K6TiTe4 (Pmn2_1)
functional: r²SCAN
unit cell volume (Z = 2): 899.8 Å³

β-GaO(OH) (Pmn2_1)
functional: r2SCAN+rVV10
unit cell volume (8 atoms): 62.24 Å³
volume per atom: 7.780 Å³

Fe3GaSi2 (P6/mmm)
functional: PET-OMat-S (machine-learned potential)
unit cell volume (Z = 1): 80.94 Å³

Dy5Si2B8 (P4/mbm)
functional: r²SCAN
unit cell volume (30 atoms): 422.1 Å³
volume per atom: 14.07 Å³

ScGa3Al4N8 (R-3m)
functional: PET-OMat-S (machine-learned potential)
unit cell volume (hexagonal axes): 448.0 Å³
number of atoms in the cell: 48

SiGe (Cm)
functional: PET-OMAD-S (machine-learned potential)
unit cell volume: 339.7 Å³
number of formula units Z: 8

Y3Mg3Pd2Cu (P-62m)
functional: r²SCAN
unit cell volume: 193.2 Å³
number of formula units Z: 1

RhCu (P6_3/mmc)
functional: GGA-PBE
unit cell volume: 53.11 Å³
number of atoms in the cell: 4

Zr3TiO8 (P-43m)
functional: SevenNet-l3i5 (machine-learned potential)
unit cell volume: 135.6 Å³
number of formula units Z: 1

In5ScN6 (Cm)
functional: GGA-PBE
unit cell volume (24 atoms): 380.0 Å³

La2ZnTiO6 (Fm-3m)
functional: SevenNet-l3i5 (machine-learned potential)
unit cell volume (40 atoms): 497.7 Å³

Hf2Ta (P3m1)
functional: PET-MAD-S 1.6 (machine-learned potential)
unit cell volume: 245.6 Å³
number of atoms in the cell: 12